According to HSE12s, Nb3Mo2CrC2N4 (Cm) has a volume of the conventional unit cell (24 atoms) of 242.0 Å³. At the DFT-r2SCAN level, ZnCdGe2P4 (No. 82) shows a unit cell volume of 338.4 Å³ and a number of formula units Z of 2. According to r2SCAN+rVV10, Ga2YTlI6 (No. 146) has a unit-cell volume (hexagonal axes, Z = 3) of 1233 Å³. According to PET-OMAD-S (machine-learned potential), hexagonal sodium antimonide has a cell volume of 231.2 Å³ and a number of atoms in the cell of 8. At the rev-vdW-DF2 level, MoTiC (No. 166) shows a cell volume (hexagonal axes) of 228.5 Å³ and a number of atoms in the cell of 18. According to DFT-r2SCAN, Au4Pt2Pd3 (No. 12) has a unit cell volume (Z = 2) of 289.8 Å³. According to PET-MAD-S 1.6 (machine-learned potential), AgLi3 (No. 225) has a unit-cell volume (16 atoms) of 264.2 Å³. According to DFT-r2SCAN, omeiite (OsAs2) (No. 58) has a conventional cell volume (Z = 2) of 102.5 Å³ and a volume per atom of 17.08 Å³.